Simulation summary

With r2SCAN+U, we obtain for ZnMnTa2O8 (C2) an energy above hull of 70 meV/atom, a density of 7.75 g/cm³ and a formation energy with spin-orbit coupling of -2.558 eV/atom.
Calculations on tetragonal chromium antimonate (I-4m2, tetragonal) with r2SCAN+U yield an energy above hull of 104 meV/atom, a density of 5.45 g/cm³ and a formation energy with spin-orbit coupling of -1.885 eV/atom.
Calculations on monoclinic Dy4Te3S4 (C2/m, monoclinic) with r2SCAN+rVV10 (remark: 4f levels left out) yield an energy above hull of 0.0 meV/atom, a density of 6.43 g/cm³ and a formation energy with spin-orbit coupling of -1.989 eV/atom.
Calculations on Mg30ZnSnO32 (P4/mmm) with r²SCAN yield an energy above hull of 65 meV/atom, a cohesive energy of 5.11 eV/atom, a density of 3.85 g/cm³ and a formation energy with spin-orbit coupling of -2.817 eV/atom.
Calculations on orthorhombic SiH4Te (Amm2, orthorhombic) with r2SCAN+rVV10 yield an energy above hull of 31 meV/atom, a cohesive energy of 2.78 eV/atom, a density of 2.41 g/cm³ and a formation energy with spin-orbit coupling of 0.004 eV/atom.
Calculations on orthorhombic Ra2SrF6 (Immm, orthorhombic) with r²SCAN yield an energy above hull of 23 meV/atom, a cohesive energy of 5.22 eV/atom, a density of 6.09 g/cm³ and a formation energy with spin-orbit coupling of -4.103 eV/atom.
With r²SCAN, we obtain for cubic YCu7O12 (Im-3, cubic) an energy above hull of 24 meV/atom, a cohesive energy of 4.31 eV/atom and a density of 6.39 g/cm³.
Calculations on rhombohedral FrNi2Se3 (R-3m, rhombohedral) with r2SCAN+rVV10 yield an energy above hull of 2 meV/atom, a density of 6.26 g/cm³ and a formation energy with spin-orbit coupling of -0.647 eV/atom.
With r2SCAN+rVV10, we obtain for monoclinic ordered CaSe0.75S0.25 (P2/c, monoclinic) an energy above hull of 6 meV/atom, a cohesive energy of 4.87 eV/atom and a density of 3.56 g/cm³.
With r2SCAN+rVV10, we obtain for tetragonal Fr2AgCl4 (P4/mmm, tetragonal) an energy above hull of 81 meV/atom, a density of 4.20 g/cm³ and a formation energy with spin-orbit coupling of -1.554 eV/atom.
Calculations on Bi2W2O9 (Pbcn) with r²SCAN yield an energy above hull of 0.0 meV/atom, a cohesive energy of 5.54 eV/atom, a density of 8.73 g/cm³ and a formation energy with spin-orbit coupling of -1.910 eV/atom.
Calculations on spinel AgInCr4S8 with r²SCAN yield an energy above hull of 0.0 meV/atom, a cohesive energy of 4.01 eV/atom and a density of 4.24 g/cm³.
Calculations on Yb4OCl6 (P63mc) with r²SCAN yield an energy above hull of 0.0 meV/atom, a cohesive energy of 4.43 eV/atom, a density of 6.32 g/cm³ and a formation energy with spin-orbit coupling of -2.684 eV/atom.
With r2SCAN+rVV10, we obtain for monoclinic PdSiSe3 (C2/m, monoclinic) an energy above hull of 0.0 meV/atom, a cohesive energy of 3.93 eV/atom and a density of 5.17 g/cm³.
Calculations on triclinic AuPuF6 (P-1, triclinic) with r²SCAN yield an energy above hull of 56 meV/atom, a cohesive energy of 4.26 eV/atom, a density of 8.63 g/cm³ and a formation energy with spin-orbit coupling of -2.785 eV/atom.
With r2SCAN+U+rVV10, we obtain for monoclinic Cs2TlVI6 (C2/m, monoclinic) an energy above hull of 38 meV/atom, a density of 4.89 g/cm³ and a formation energy with spin-orbit coupling of -1.057 eV/atom.
Calculations on TaVO4 (Cmmm) with r2SCAN+U yield an energy above hull of 39 meV/atom, a density of 7.36 g/cm³ and a formation energy with spin-orbit coupling of -2.918 eV/atom.
Calculations on monoclinic KNbOI4 (C2, monoclinic) with r2SCAN+rVV10 yield an energy above hull of 11 meV/atom, a cohesive energy of 3.67 eV/atom, a density of 4.74 g/cm³ and a formation energy with spin-orbit coupling of -1.326 eV/atom.
With r²SCAN, we obtain for rhombohedral NaGaNb(PO4)3 (R3c, rhombohedral) an energy above hull of 3 meV/atom, a cohesive energy of 5.53 eV/atom and a density of 3.36 g/cm³.
With r²SCAN, we obtain for Pb4ZnTiNb2O12 (Pm) an energy above hull of 32 meV/atom, a cohesive energy of 5.43 eV/atom, a density of 8.07 g/cm³ and a formation energy with spin-orbit coupling of -2.150 eV/atom.
Calculations on triclinic C4H6N2O7SSr (P-1, triclinic) with r2SCAN+rVV10 yield an energy above hull of 139 meV/atom, a cohesive energy of 4.84 eV/atom and a density of 2.30 g/cm³.
Calculations on RbMoBr6 (C2/c) with r2SCAN+U+rVV10 yield an energy above hull of 112 meV/atom and a density of 4.20 g/cm³.
With r2SCAN+rVV10, we obtain for CsErS2 (P63/mmc) (remark: 4f levels left out) an energy above hull of 0.0 meV/atom and a density of 5.42 g/cm³.
With r2SCAN+rVV10, we obtain for monoclinic C5H8O4 (C2/c, monoclinic) an energy above hull of 118 meV/atom, a cohesive energy of 4.67 eV/atom and a density of 1.60 g/cm³.
Calculations on Cd2Sn2As3P (C2) with r2SCAN+rVV10 yield an energy above hull of 2 meV/atom, a cohesive energy of 2.96 eV/atom, a density of 5.47 g/cm³ and a formation energy with spin-orbit coupling of -0.173 eV/atom.
With r²SCAN, we obtain for tetragonal SmSF (P4/nmm, tetragonal) (remark: 4f levels left out) an energy above hull of 0.0 meV/atom and a density of 6.47 g/cm³. Experiment gives it a density of 6.49 g/cm³ (tetragonal PbFCl type, X-ray density).
Calculations on V(CO3)2 (P21/c) with r2SCAN+U yield an energy above hull of 53 meV/atom and a density of 2.89 g/cm³.
Calculations on InSbS3 (C2/m) with r2SCAN+rVV10 yield an energy above hull of 99 meV/atom, a cohesive energy of 3.39 eV/atom, a density of 4.53 g/cm³ and a formation energy with spin-orbit coupling of -0.452 eV/atom.
With r2SCAN+rVV10, we obtain for C14H16N2O8Zn (P-1) an energy above hull of 235 meV/atom, a cohesive energy of 4.81 eV/atom and a density of 1.92 g/cm³.
With r2SCAN+rVV10, we obtain for C4H8BF4N5 (P-1) an energy above hull of 63 meV/atom, a cohesive energy of 4.70 eV/atom and a density of 1.76 g/cm³.
Calculations on triclinic C14H17N3O4S (P-1, triclinic) with r2SCAN+rVV10 yield an energy above hull of 229 meV/atom, a cohesive energy of 4.75 eV/atom and a density of 1.50 g/cm³.
Calculations on monoclinic Co3(AsO4)2·8H2O (C2/m, monoclinic) with r2SCAN+U+rVV10 yield an energy above hull of 0.0 meV/atom and a density of 3.27 g/cm³. In experiments on it, the density is 3.12 g/cm³ (erythrite).